Computed values

Ni2Pd4Cu3Sn3 (space group P3m1), at 2 GPa by r2SCAN -> volume change -1.241 %